Within r²SCAN+rVV10, Ca₂Cl₈Pd (C2/m, no. 12) is found to have a distance to the convex hull of 73 meV atom⁻¹, an atomisation energy per atom of 3.48 eV/atom and a density of 2.74 g/cm³.
Within r2SCAN meta-GGA, the BaMgMo₃O₈ (101̄0) surface (P6₃mc, no. 186) is found to have an E_vac − E_VBM of 5.2 eV.
AgCl₆PuTl (P3̄1c, no. 163) was studied in r²SCAN+U, where its 5f orbital population per Pu atom (occupied states) equals 4.8, its normalized first moment of the occupied Pu 5f projected density of states about the VBM equals -2.41 eV, its 3p orbital population per Cl atom (occupied states) equals 5.4 and its normalized first moment of the occupied Cl 3p projected density of states about the VBM equals -2.46 eV.
Hᵢ in BRbS₃ (P2₁/c, no. 14) was studied in r²SCAN with HSE06 band edges, where its charge-state transition level (0/1-) referenced to the VBM equals 1.58 eV and its charge-state transition level (0/1-) under the CBM equals 1.89 eV.
Au₃Te₄Ti (P4̄3m, no. 215) was studied in r²SCAN+rVV10, where its DOS at E_F equals 0.60 per eV per atom.
CaPdPtGa2 (I-4m2) (on the lattice of CaPdCuGa2) was studied in HSE06 hybrid DFT, where its N(E) within ~0.2 eV of E_F equals 0.394 states/eV per atom.
Ba₄OSb₂ (I4mm, no. 107) was studied in r²SCAN+rVV10, where its shear modulus equals 21.1 GPa, its modulus of elasticity in tension equals 53.1 GPa, its Poisson's ratio equals 0.26, its density equals 5.33 g/cm³, its K equals 36.7 GPa and its universal anisotropy factor A_U equals 0.13.
ordered ZrPd₂Ga₀.₅Al₀.₅ (P3̄m1, no. 164) was studied in r2SCAN meta-GGA, where its interband ε_2 averaged over 800–2500 nm equals 20.
C₆H₂Cl₄ (P2₁/c, no. 14) was studied in r²SCAN+rVV10, where its enthalpy of formation equals -0.1 eV/atom.
Within r2SCAN meta-GGA, 4H-barium manganese trioxide (P6₃/mmc, no. 194) is found to have an enthalpy of formation of -2.6 eV/atom.
BrCs₆F₃H₂ (C2/m, no. 12) was studied in r²SCAN+rVV10, where its energy separation between the two highest valence bands equals 0.00 eV.
Within r2SCAN meta-GGA, AuCr₂Pd₉ (P4/mmm, no. 123) is found to have a second-order elastic constant C11 of 209 GPa, a second-order elastic constant C12 of 151 GPa, a second-order elastic constant C13 of 152 GPa, a second-order elastic constant C33 of 208 GPa, a second-order elastic constant C44 of 76.5 GPa and a second-order elastic constant C66 of 80.5 GPa.
Within r2SCAN meta-GGA, Ge₂O₇Ra₂Zn (P4̄2₁m, no. 113) is found to have an average QTAIM atomic volume of Ra of 28.5 Å3, an average QTAIM atomic volume of Zn of 11.5 Å3, an average QTAIM atomic volume of Ge of 8.5 Å3 and an average QTAIM atomic volume of O of 16.8 Å3.
tetraboron carbide (Cm, no. 8) was studied in r2SCAN meta-GGA, where its mean atomic volume equals 7 Å^3/atom.
NiRu3As6P2 (P2/m) was studied in r2SCAN meta-GGA, where its main component V_zz of the EFG tensor at Ni equals 2.30 ×10²¹ V/m², its asymmetry parameter of the electric field gradient at Ni equals 0.78, its Ni quadrupolar coupling constant C_Q (absolute value) equals 9.01 MHz, its highest ν_NQR(Ni) equals 4.94 MHz, its main component V_zz of the EFG tensor at P equals -7.97 ×10²¹ V/m² and its asymmetry parameter of the electric field gradient at P equals 0.02.
Within HSE06 hybrid DFT, L12 Ni3Sn (Pm-3m) (-2.4% uniaxial strain along [001]) (remark: doubtful: the average over energy may be far from the value at the Fermi level itself, and can even change the other way) is found to have a N(E) within ~0.2 eV of E_F of 0.336 states/eV per atom.
AgCu₂F₈In (I4̄, no. 82) was studied in r²SCAN+U, where its net magnetic moment μ equals 0.2 μB per atom.
Within r²SCAN+D3(BJ), AsBi₃Se₆ (R3m, no. 160) (ε_biax = +2% in the (0001) plane) is found to have a minimum optical phonon frequency ω_min at the Γ point (imaginary modes negative) of -52.73 cm⁻¹.
Within r2SCAN meta-GGA, GeLa₂Pt₂ (Immm, no. 71) is found to have a second-order elastic constant C11 of 163 GPa, a second-order elastic constant C12 of 68.5 GPa, a second-order elastic constant C13 of 90.0 GPa, a second-order elastic constant C22 of 169 GPa, a second-order elastic constant C23 of 76.7 GPa and a second-order elastic constant C33 of 147 GPa.
CdSb₂Se₄ (C2/m, no. 12) was studied in r²SCAN+rVV10, where its closest Sb–Se contact distance equals 2.66 Å and its closest Cd–Se contact distance equals 2.80 Å.
CrIrO4 (Cmmm) was studied in r²SCAN+U, where its wavelength of the dip in reflectivity equals 510 nm and its reflectance at the local minimum of the reflection spectrum equals 16 %.
RbCl2 (C2/m) (on the lattice of CsCl2) was studied in HISS (remark: without LO-TO splitting), where its maximum zone-center phonon frequency (no LO-TO splitting) equals 513 cm⁻¹.
Ba2Cu3P4 (Ibam) was studied in r2SCAN meta-GGA, where its main component V_zz of the EFG tensor at Ba equals -3.84 ×10²¹ V/m², its asymmetry parameter of the electric field gradient at Ba equals 0.51, its Ba quadrupolar coupling constant C_Q (absolute value) equals 21.9 MHz and its highest ν_NQR(Ba) equals 11.4 MHz.
Ta2NbP (Cmcm) was studied in r2SCAN meta-GGA, where its interband imaginary permittivity ε″ at 0.5 eV equals 96, its interband imaginary permittivity ε″ at 0.75 eV equals 62, its interband imaginary permittivity ε″ at 1 eV equals 38, its interband imaginary permittivity ε″ at 1.25 eV equals 31, its interband imaginary permittivity ε″ at 1.5 eV equals 27 and its interband imaginary permittivity ε″ at 2 eV equals 23.
Within HSE06 hybrid DFT, AuBaLaS₃ (Cmcm, no. 63) is found to have a computed bandgap energy of 2.5 eV.
Within r²SCAN+U, CrNaO₈S₂ (C2/m, no. 12) is found to have a distance to the convex hull of 0.0 meV atom⁻¹ and a density of 3.07 g/cm³.
Cs₂CuKRb₂Sb₂ (R3̄m, no. 166) (ε_biax = +2% in the (101̄0) plane, all other strains zero) was studied in DFT (PBEsol), where its E(ε) − E(0) equals 3.336 meV atom⁻¹ and its direction-averaged in-plane stress σ_ip (positive for tension) equals 0.683 GPa.
Within r²SCAN with HSE06 band edges, La_Ca in titanite-type AlCaFO₄Si (optimal growth conditions for forming the defect) (remark: further charges may be stable) is found to have a charge-state +1 formation energy (E_F at the VB maximum) of -3.71 eV and a charge-state -1 formation energy (E_F at the VB maximum) of 9.82 eV.
Within r2SCAN meta-GGA, Au₃Nb (P6₃/mmc, no. 194) is found to have a N(E) within ~0.2 eV of E_F of 0.912 states/eV per atom.
Within r2SCAN meta-GGA, Hf₃Pd₄ (R3̄, no. 148) is found to have a ρλ along the worst axis of 23.7 ×10⁻¹⁶ Ω m².
MgRhCuIn (Pmmm) was studied in r2SCAN meta-GGA, where its In quadrupolar coupling constant C_Q (absolute value) equals 184 MHz and its highest ν_NQR(In) equals 30.7 MHz.
Within vdW-DF-cx, CuLuSi (P6₃/mmc, no. 194) (remark: doubtful: it includes the strain energy of another functional's geometry) is found to have an enthalpy of formation of -0.7 eV/atom.